- Na2HPO4 (space group P21/c): DFT-HSE06 ε_inf 2.23, refractive index n 1.49, optical anisotropy Δn 0.047, reflectivity below the band gap 0.039, αe 6.27 Å³ per formula unit; vs experimental value: Na2HPO4 (P21/m): refractive index = 1.525 (at 589 nm, greatest principal value)
- Sr6V9O2S22 (space group P-1): DFT-HSE06 ε_inf 10.5, refractive index n 3.24, optical anisotropy Δn 1.692, reflectivity below the band gap 0.279, αe 146 Å³ per formula unit
- monoclinic caesium tin chloride (space group P21/c, #14): r2SCAN and r2SCAN+rVV10 ε_inf 3.34, ε_ion 4.66, refractive index n 1.83, optical anisotropy Δn 0.179, reflectivity below the band gap 0.086, αe 17.3 Å³ per formula unit
- SrCoP2O7 (space group P21/c, #14): DFT-HSE06 ε_inf 2.73, refractive index n 1.65, optical anisotropy Δn 0.014, reflectivity below the band gap 0.060, αe 12.2 Å³ per formula unit
- BaO (baria) (space group P63/mmc, #194): r2SCAN and r2SCAN+rVV10 ε_inf 3.45, ε_ion 14.4, refractive index n 1.86, optical anisotropy Δn 0.018, reflectivity below the band gap 0.090, αe 5.27 Å³ per formula unit; vs experimental value: BaO (Fm-3m): electronic permittivity = 4 (square of refractive index), refractive index = 1.98 (at 589 nm, made by fusion)
- manganese(II) aluminate spinel (space group Fd-3m, #227): DFT-HSE06 ε_inf 3.25, refractive index n 1.80, optical anisotropy Δn 0.000, reflectivity below the band gap 0.082, αe 7.07 Å³ per formula unit; vs experimental value: refractive index = 1.848 (spinel, at 589 nm)
- B1 magnesium monosulfide, using the r²SCAN-relaxed structure: r2SCAN with independent particles and G0W0's gap ε_inf 4.66; vs experimental value: electronic permittivity = 5.11 (rock-salt)
- BaNiCr2O8 (space group R-3, #148): DFT-HSE06 ε_inf 3.91, refractive index n 1.98, optical anisotropy Δn 0.083, reflectivity below the band gap 0.108, αe 18.6 Å³ per formula unit
- LuMoO4 (space group C2/c, #15): PBEsol+U ε_inf 5.58, ε_ion 14.8, refractive index n 2.36, optical anisotropy Δn 0.197, reflectivity below the band gap 0.164, αe 10.0 Å³ per formula unit
- EuMgH4 (space group Cmc21, #36): r2SCAN and HSE06 ε_inf 4.68, ε_ion 7.34, refractive index n 2.16, optical anisotropy Δn 0.055, reflectivity below the band gap 0.135, αe 9.23 Å³ per formula unit
- Y3Fe5O12 (space group Ia-3d): BLYP ε_inf 9.54; vs experimental value: electronic permittivity = 5 (garnet, approximate value)
- Co2P2O7 (dicobalt diphosphate) (space group P21/c, #14): r2SCAN+U and HSE06 ε_inf 3.07, ε_ion 6.13, refractive index n 1.75, optical anisotropy Δn 0.030, reflectivity below the band gap 0.075, αe 11.5 Å³ per formula unit
- Mg4TiN4 (space group P-1): DFT-HSE06 ε_inf 5.14, refractive index n 2.27, optical anisotropy Δn 0.071, reflectivity below the band gap 0.151, αe 14.8 Å³ per formula unit
- AlSnSbO6 (space group P-31c, #163): DFT-HSE06 ε_inf 3.78, refractive index n 1.94, optical anisotropy Δn 0.055, reflectivity below the band gap 0.103, αe 11.0 Å³ per formula unit
- Sc(HCO2)3 (scandium triformate) (space group R-3c, #167): DFT-HSE06 ε_inf 2.59, refractive index n 1.61, optical anisotropy Δn 0.254, reflectivity below the band gap 0.054, αe 11.6 Å³ per formula unit
- CaY2Se4 (space group Imma, #74): DFT-HSE06 ε_inf 5.66, refractive index n 2.38, optical anisotropy Δn 0.076, reflectivity below the band gap 0.167, αe 28.4 Å³ per formula unit